1. CaAgZnSi2 in I-4m2: PBEsol unit-cell volume (10 atoms) 179.4 Å³
2. AgH4WNS4 in I-4: r2SCAN+D3(BJ) unit-cell volume (Z = 2) 362.3 Å³
3. Nd4Cu2O7 in C2/m: r²SCAN unit-cell volume (26 atoms) 385.1 Å³, volume per atom 14.81 Å³
4. BaGaSiH in P3m1: r2SCAN+rVV10 unit-cell volume 81.84 Å³, number of atoms in the cell 4
5. HfWO5 in Pmn21: PET-MAD-S 1.6 (machine-learned potential) unit-cell volume (Z = 2) 199.2 Å³, volume per atom 14.23 Å³
6. Ag3TeS3Cl in R3m: PBE+D3(BJ) unit-cell volume (hexagonal axes) 583.5 Å³, number of atoms in the cell 24
7. YbNiAl4 in Cmcm: r²SCAN unit-cell volume (Z = 4) 403.7 Å³
8. NaFe16Ge7O32 in R3m: r2SCAN+U unit-cell volume (hexagonal axes, Z = 3) 1824 Å³
9. Si3SnO6 in R-3m: PBEsol unit-cell volume (hexagonal axes, 30 atoms) 344.3 Å³, volume per atom 11.48 Å³
10. CsNbMoO6 in P3: r²SCAN unit-cell volume 161.5 Å³, number of formula units Z 1, volume per atom 17.94 Å³
11. Mg5CdTe6 in P31m: PET-OMat-S (machine-learned potential) unit-cell volume 417.9 Å³, number of formula units Z 1, volume per atom 34.83 Å³
12. Si2GeC in P3m1: PBE unit-cell volume 62.16 Å³, number of formula units Z 1